DFT results

| Formula | Symmetry | Functional | Result |
|---|---|---|---|
| CsAgHfBr₆ (cesium silver hafnium bromide) | No. 163 | r²SCAN+rVV10 | average net Bader charge per Cs atom 0.88 e; average net Bader charge per Ag atom 0.55 e; average net Bader charge per Hf atom 2.34 e; average net Bader charge per Br atom -0.63 e |
| HfTaCo₂ intermetallic | No. 63 | r2SCAN meta-GGA | average net Bader charge per Hf atom 1.41 e; average net Bader charge per Ta atom 0.73 e; average net Bader charge per Co atom -1.07 e |
| Ni3Rh4Ir | C2/m | r2SCAN meta-GGA | average net Bader charge per Ni atom 0.23 e; average net Bader charge per Rh atom -0.11 e; average net Bader charge per Ir atom -0.23 e |
| BaMgCdCl₆ (barium magnesium cadmium chloride) | No. 163 | r²SCAN+rVV10 | average net Bader charge per Ba atom 1.65 e; average net Bader charge per Mg atom 1.74 e; average net Bader charge per Cd atom 1.24 e; average net Bader charge per Cl atom -0.77 e |
| SrCaRhSi | R3m | r²SCAN+rVV10 | average net Bader charge per Sr atom 1.06 e; average net Bader charge per Ca atom 0.88 e; average net Bader charge per Rh atom -1.74 e; average net Bader charge per Si atom -0.20 e |
| Cu₆Si (copper silicide) | No. 166 | r2SCAN meta-GGA | average net Bader charge per Cu atom -0.01 e; average net Bader charge per Si atom 0.07 e |
| VRh₈Ga₂ intermetallic | No. 12 | r2SCAN meta-GGA | average net Bader charge per V atom 1.30 e; average net Bader charge per Rh atom -0.31 e; average net Bader charge per Ga atom 0.59 e |
| Cs2Rb3LiI6 | C2/m | r²SCAN+rVV10 | average net Bader charge per Cs atom 0.80 e; average net Bader charge per Rb atom 0.82 e; average net Bader charge per Li atom 0.93 e; average net Bader charge per I atom -0.83 e |
| C₁₅H₁₂FN₃O | No. 4 | r²SCAN+rVV10 | average net Bader charge per C atom 0.17 e; average net Bader charge per H atom 0.09 e; average net Bader charge per O atom -1.19 e; average net Bader charge per N atom -0.55 e; average net Bader charge per F atom -0.69 e |
| LaNaP₄O₁₂ | No. 14 | r2SCAN meta-GGA | average net Bader charge per Na atom 0.91 e; average net Bader charge per La atom 2.38 e; average net Bader charge per P atom 3.88 e; average net Bader charge per O atom -1.57 e |
| Sr₃Au₄Sb₂ (strontium gold antimonide) | No. 12 | r²SCAN+rVV10 | average net Bader charge per Sr atom 1.46 e; average net Bader charge per Au atom -0.81 e; average net Bader charge per Sb atom -0.57 e |
| Y₆Ni₂Te (yttrium nickel telluride) | No. 71 | r2SCAN meta-GGA | average net Bader charge per Y atom 1.05 e; average net Bader charge per Ni atom -2.24 e; average net Bader charge per Te atom -1.86 e |
| La₂Cu₂In intermetallic | No. 65 | r2SCAN meta-GGA | average net Bader charge per La atom 1.31 e; average net Bader charge per Cu atom -0.82 e; average net Bader charge per In atom -0.99 e |
| Y₄Te₃ (yttrium telluride) | No. 220 | r²SCAN+rVV10 | average net Bader charge per Y atom 1.33 e; average net Bader charge per Te atom -1.78 e |
| Ta4NbV | C2/m | r2SCAN meta-GGA | average net Bader charge per Ta atom -0.09 e; average net Bader charge per Nb atom 0.04 e; average net Bader charge per V atom 0.31 e |
| Ta₂VMn intermetallic | No. 123 | r2SCAN meta-GGA | average net Bader charge per Ta atom 0.24 e; average net Bader charge per V atom 0.32 e; average net Bader charge per Mn atom -0.80 e |
| Zn₂P₂O₇ | No. 5 | r2SCAN meta-GGA | average net Bader charge per Zn atom 1.42 e; average net Bader charge per P atom 3.88 e; average net Bader charge per O atom -1.51 e |
| C₄H₄ClCuN₂S | No. 2 | r²SCAN+rVV10 | average net Bader charge per Cu atom 0.62 e; average net Bader charge per C atom 0.46 e; average net Bader charge per N atom -1.32 e; average net Bader charge per H atom 0.24 e; average net Bader charge per S atom -0.08 e; average net Bader charge per Cl atom -0.71 e |
| Ga₂CaGeO₆ | No. 15 | r2SCAN meta-GGA | average net Bader charge per Ca atom 1.65 e; average net Bader charge per Ga atom 1.99 e; average net Bader charge per Ge atom 2.45 e; average net Bader charge per O atom -1.35 e |
| CaLa₂Zn₄Si₄ (calcium lanthanum zinc silicide) | No. 71 | r2SCAN meta-GGA | average net Bader charge per Ca atom 1.39 e; average net Bader charge per La atom 1.45 e; average net Bader charge per Zn atom -0.20 e; average net Bader charge per Si atom -0.87 e |
| C₈H₁₇N₅O₅Zn | No. 5 | r²SCAN+rVV10 | average net Bader charge per Zn atom 1.35 e; average net Bader charge per C atom 0.47 e; average net Bader charge per O atom -1.27 e; average net Bader charge per N atom -0.60 e; average net Bader charge per H atom 0.25 e |
| Rh₂PtAl intermetallic | No. 65 | r2SCAN meta-GGA | average net Bader charge per Rh atom -0.69 e; average net Bader charge per Pt atom -0.55 e; average net Bader charge per Al atom 1.93 e |
| Tl₂GeIBrCl₂ | No. 107 | r²SCAN+rVV10 | average net Bader charge per Tl atom 0.72 e; average net Bader charge per Ge atom 1.09 e; average net Bader charge per I atom -0.55 e; average net Bader charge per Br atom -0.63 e; average net Bader charge per Cl atom -0.67 e |
| LuOF | P21/c | r2SCAN meta-GGA | average net Bader charge per Lu atom 2.25 e; average net Bader charge per O atom -1.42 e; average net Bader charge per F atom -0.83 e |
| Ba₂GeTe₂S₂ | No. 11 | r²SCAN+rVV10 | average net Bader charge per Ba atom 1.47 e; average net Bader charge per Ge atom 0.90 e; average net Bader charge per Te atom -0.82 e; average net Bader charge per S atom -1.10 e |
| Co₄NiIr₃ intermetallic | No. 12 | r2SCAN meta-GGA | average net Bader charge per Co atom 0.43 e; average net Bader charge per Ni atom 0.05 e; average net Bader charge per Ir atom -0.59 e |
| VPdCu intermetallic | No. 129 | r2SCAN meta-GGA | average net Bader charge per V atom 0.64 e; average net Bader charge per Pd atom -0.73 e; average net Bader charge per Cu atom 0.08 e |
| Y₂PdCu₄Ga₃ intermetallic | No. 115 | r2SCAN meta-GGA | average net Bader charge per Y atom 1.76 e; average net Bader charge per Pd atom -0.77 e; average net Bader charge per Cu atom -0.50 e; average net Bader charge per Ga atom -0.25 e |
| NpAm₂O₆ (neptunium americium oxide) | No. 164 | r²SCAN+U | average net Bader charge per Np atom 2.61 e; average net Bader charge per Am atom 2.33 e; average net Bader charge per O atom -1.21 e |
| Ba2Ca3Sn4 | P21/c | r2SCAN meta-GGA | average net Bader charge per Ba atom 1.19 e; average net Bader charge per Ca atom 1.36 e; average net Bader charge per Sn atom -1.61 e |
| YAg₂O₄ (yttrium silver oxide) | No. 15 | r2SCAN meta-GGA | average net Bader charge per Ag atom 1.01 e; average net Bader charge per Y atom 2.29 e; average net Bader charge per O atom -1.08 e |
| Ce₄OS₆ | No. 186 | r2SCAN meta-GGA | average net Bader charge per Ce atom 2.02 e; average net Bader charge per O atom -1.29 e; average net Bader charge per S atom -1.13 e |